DFT results

According to r2SCAN, Ca2Ag3Al2 (C2/m) has a shortest Ag–Al distance of 2.68 Å and a shortest Ca–Al distance of 3.12 Å.
At the MS-B86bl level, NiCu2AgAl (Pm) shows a total magnetic moment per atom of 0.07 μ_B/atom.
According to r²SCAN+rVV10, AgInGeSe4 (I-4) (calculated at 300 K) has an a-axis lattice thermal conductivity of a single 100 nm grain of 1.4 W/m·K, a lattice thermal conductivity κ_L of an individual 100 nm crystallite along the b axis of 1.4 W/m·K and a c-axis κ_ph within one 100 nm crystallite of 1.2 W/m·K.
According to r²SCAN+rVV10, Rb2SmHoSe4 (P2/m) (remark: 4f levels left out) has an E_hull of 3 meV per atom and a theoretical density of 5.46 g/cm3.
According to r²SCAN+rVV10, thallium bismuth selenide (TlBiSe2) (P-3m1) has a total magnetic moment per atom of 0.00 μ_B/atom.
According to HSE06, a Sr2CuGaO3S(001) slab (P4/nmm) (outermost layer O, subsurface Sr, from the bulk band edges) has a surface ionization energy of 3.37 eV.
According to PBEsol, Sc2VMoC4 (P63/mmc) has an E_f of -0.53 eV atom⁻¹.
At the BEEF-vdW level, Sc3Pd (Immm) shows a calculated energy gap of 0.00 eV.
At the r2SCAN level, CaAu2Zn4 (P42/mnm) shows an avg. Bader vol. (Ca) of 13.7 Å3, an avg. Bader vol. (Au) of 26.2 Å3 and an avg. Bader vol. (Zn) of 14.6 Å3.
According to r2SCAN, Ba4ZrRu3O12 (R-3m) has an E(VB) − E(VB−1) in the spin channel of the valence-band maximum of 0.00 eV.
According to r²SCAN+rVV10, Cs2Zn3SnAs4 (C222) has an incompressibility of 34 GPa.
According to HSE06, Ba2CrN3 (P-1) has a calculated energy gap of 1.66 eV.